Computed values

SrAg$_2$F$_8$ (I422) | DFT-r2SCAN | ab-plane hole mass 2.9 m_0 | m*$_h$,∥c 13 m_0
RbTlSe2 (I4/mcm) | r2SCAN+rVV10 | ab-plane hole mass 1.2 m_0 | m*$_h$,∥c 1.4 m_0
C$_{14}$H$_{20}$O$_4$ (P$\bar{1}$) | r2SCAN+rVV10 | hole effective mass m$_h$* at 4° to the [1$\bar{1}$0] axis 6.5 m_0 | hole effective mass m$_h$* at 4° to the [110] axis 20 m_0
C$_5$H$_5$ClN$_4$ (Cmce) | r2SCAN+rVV10 | hole eff. mass (a direction) 0.99 m_0 | m*$_h$,∥c 17 m_0 | hole effective mass along [010] 18 m_0
Cs2H2Po (C2/c) | r2SCAN+rVV10 | hole eff. mass (16° from a) 2.5 m_0 | hole effective mass along [010] 3.1 m_0 | effective mass of holes at 16° to the ab-plane normal 3.4 m_0
Cu2MgSn3S8 (R-3m) | DFT-r2SCAN | ab-plane hole mass 0.93 m_0 | m*$_h$,∥c 1.6 m_0
monoclinic TiBr$_4$ | r2SCAN+rVV10 | hole effective mass m$_h$* at 10° to the [101] axis 3.4 m_0 | hole effective mass along [010] 5.5 m_0 | hole effective mass m$_h$* at 10° to the [10$\bar{1}$] axis 8.8 m_0
CsRb$_2$AsF$_6$ (P2$_1$/c) | DFT-r2SCAN | hole effective mass along [010] 3.7 m_0 | hole eff. mass (8° from a) 4.8 m_0 | effective mass of holes at 8° to the ab-plane normal 7.3 m_0
Zn(NO$_3$)$_2$·2H$_2$O (P2$_1$/c) | r2SCAN+rVV10 | hole effective mass at 4 degrees from the crystallographic c direction 2.0 m_0 | hole effective mass along [010] 5.3 m_0 | hole effective mass at 4° from the a* axis 5.5 m_0
KTbS2 (R-3m) | r2SCAN+rVV10 | ab-plane hole mass 0.61 m_0 | m*$_h$,∥c 3.6 m_0
KTh$_2$(PO$_4$)$_3$ (C2/c) | DFT-r2SCAN | hole effective mass along [010] 2.0 m_0 | hole effective mass at 2 degrees from the crystallographic c direction 5.4 m_0 | hole effective mass at 2° from the a* axis 46 m_0
K3NaZr2Te6 (C2/m) | r2SCAN+rVV10 | hole eff. mass (a direction) 0.30 m_0 | hole effective mass along [010] 0.53 m_0 | hole effective mass perpendicular to the ab plane 3.0 m_0
CaWN3 (C2/m) | DFT-r2SCAN | hole effective mass at 2 degrees from the crystallographic c direction 0.47 m_0 | hole effective mass along [010] 3.6 m_0 | hole effective mass at 2° from the a* axis 5.0 m_0
NbOF$_3$ (P4$_2$/mnm) | r2SCAN+rVV10 | m*$_h$,∥c 0.54 m_0
Na2C2O4 (P21/c) | DFT-r2SCAN | hole effective mass m$_h$* at 17° to the [101] axis 4.2 m_0 | hole effective mass along [010] 4.4 m_0
Mo$_2$NCl$_8$ (P2/c) | r2SCAN+U+rVV10 | hole eff. mass (19° from a) 10 m_0 | effective mass of holes at 19° to the ab-plane normal 28 m_0 | hole effective mass along [010] 47 m_0
W$_2$MoTe$_6$ (P3m1) | r2SCAN+rVV10 | ab-plane hole mass 0.57 m_0 | m*$_h$,∥c 16 m_0
GaNbO$_4$ (I4$_1$md) | DFT-r2SCAN | ab-plane hole mass 1.8 m_0 | m*$_h$,∥c 2.2 m_0
CsHO<sub>8</sub>P<sub>2</sub>Zn<sub>2</sub> (Cmce, #64) | DFT-r2SCAN | hole eff. mass (a direction) 4.3 m_0 | m*$_h$,∥c 8.5 m_0 | hole effective mass along [010] 14 m_0
CdRhPuO$_6$ (P$\bar{3}$1c) | DFT-r2SCAN | ab-plane hole mass 2.7 m_0 | m*$_h$,∥c 3.6 m_0
FeP4 (C2/c) | DFT-r2SCAN | effective mass of holes at 6° to the ab-plane normal 0.21 m_0 | hole eff. mass (6° from a) 2.1 m_0 | hole effective mass along [010] 3.5 m_0
ZnCoSi$_2$O$_6$ (Pbca) | r2SCAN+U | m*$_h$,∥c 16 m_0 | hole eff. mass (a direction) 23 m_0
C$_{17}$H$_{20}$O$_3$ (P$\bar{1}$) | r2SCAN+rVV10 | hole effective mass m$_h$* at 5° to the [011] axis 29 m_0
Mg$_3$Ni$_3$PtO$_8$ (R$\bar{3}$m) | r2SCAN+U | ab-plane hole mass 1.9 m_0
Pb$_2$PdCl$_6$ (P2$_1$/c) | r2SCAN+rVV10 | effective mass of holes at 3° to the ab-plane normal 2.3 m_0 | hole effective mass along [010] 5.8 m_0 | hole eff. mass (3° from a) 44 m_0
DyLi<sub>3</sub>Sm<sub>2</sub>Te<sub>6</sub> (C2/m, no. 12) | r2SCAN+rVV10 | hole effective mass perpendicular to the ab plane 0.25 m_0 | hole effective mass along [010] 1.4 m_0 | hole eff. mass (a direction) 1.4 m_0
C$_{14}$H$_{10}$ClN$_3$Pd (C2/c) | r2SCAN+rVV10 | hole effective mass at 2 degrees from the crystallographic c direction 3.1 m_0 | hole effective mass at 2° from the a* axis 21 m_0 | hole effective mass along [010] 21 m_0
C10H11F3O2S (P21) | r2SCAN+rVV10 | hole effective mass along [010] 2.5 m_0 | m*$_h$,∥c 3.2 m_0 | effective mass of holes normal to the (100) plane 28 m_0
BaRe$_2$O$_8$·H$_2$O (P$\bar{1}$) | DFT-r2SCAN | hole eff. mass (10° from a) 3.1 m_0 | hole mass 11° off the (010) normal 15 m_0
C$_{17}$H$_{12}$O$_5$ (P2$_1$) | r2SCAN+rVV10 | hole eff. mass (a direction) 3.8 m_0
Na3LiU3S8 (R-3m) | DFT-r2SCAN | ab-plane hole mass 4.0 m_0
(NO$_2$)IrF$_6$ (Cmmm) | r2SCAN+rVV10 | m*$_h$,∥c 39 m_0